First-principles data

- Zn3Al12Ge [P4/mmm]: r2SCAN meta-GGA interband ε2 (3 eV) 7.9, interband ε2 (5 eV) 1.5
- Sc2Pt2Ga [C2/c]: r2SCAN meta-GGA interband ε2 (3 eV) 11, interband ε2 (5 eV) 9.4
- trigonal ordered Hf$_{0.5}$Ti$_{0.5}$As [#164]: r2SCAN meta-GGA interband ε2 (3 eV) 12, interband ε2 (5 eV) 9.3
- hexagonal AlRhO$_2$ [#194]: r2SCAN meta-GGA interband ε2 (0.5 eV) 19, interband ε2 (0.75 eV) 11, interband ε2 (1 eV) 5.0, interband ε2 (1.25 eV) 3.0, interband ε2 (1.5 eV) 2.4, interband ε2 (2 eV) 2.3
- BaCu3 [R-3m]: r2SCAN meta-GGA interband ε2 (0.5 eV) 70, interband ε2 (0.75 eV) 57, interband ε2 (1 eV) 29, interband ε2 (1.25 eV) 17, interband ε2 (1.5 eV) 12, interband ε2 (2 eV) 8.7
- hexagonal Ta$_2$Cu$_3$Ge [#194]: r2SCAN meta-GGA interband ε2 (3 eV) 13, interband ε2 (5 eV) 11
- tetragonal La$_2$Rh$_3$CuSn$_4$ [#115]: r2SCAN meta-GGA interband ε2 (3 eV) 8.0, interband ε2 (5 eV) 7.6
- hexagonal WCrIr$_6$ [#187]: r2SCAN meta-GGA interband ε2 (0.5 eV) 88, interband ε2 (0.75 eV) 48, interband ε2 (1 eV) 36, interband ε2 (1.25 eV) 33, interband ε2 (1.5 eV) 33, interband ε2 (2 eV) 35
- Y4Rh2Ir [R-3m]: r2SCAN meta-GGA interband ε2 (0.5 eV) 44, interband ε2 (0.75 eV) 33, interband ε2 (1 eV) 38, interband ε2 (1.25 eV) 31, interband ε2 (1.5 eV) 26, interband ε2 (2 eV) 15
- Zr10AlSnSb4 [I422]: r2SCAN meta-GGA interband ε2 (0.5 eV) 65, interband ε2 (0.75 eV) 44, interband ε2 (1 eV) 35, interband ε2 (1.25 eV) 25, interband ε2 (1.5 eV) 20, interband ε2 (2 eV) 15
- TeSe [I4/m]: r²SCAN+rVV10 interband ε2 (0.5 eV) 77, interband ε2 (0.75 eV) 47, interband ε2 (1 eV) 30, interband ε2 (1.25 eV) 17, interband ε2 (1.5 eV) 11, interband ε2 (2 eV) 10
- monoclinic Pt$_2$AlSi [#11]: r2SCAN meta-GGA interband ε2 (0.5 eV) 30, interband ε2 (0.75 eV) 24, interband ε2 (1 eV) 23, interband ε2 (1.25 eV) 14, interband ε2 (1.5 eV) 13, interband ε2 (2 eV) 9.4